* orthorhombic copper zinc vanadium oxide CuZnVO$_{4}$ in Imma, No. 74: r²SCAN+U volume of the conventional unit cell 294.8 Å³, number of formula units Z 4, volume per atom 10.53 Å³
* hexagonal ordered Cs$_{2}$KSb$_{0.5}$P$_{0.5}$ in P-6m2, No. 187: HSE06 cell volume (8 atoms) 376.1 Å³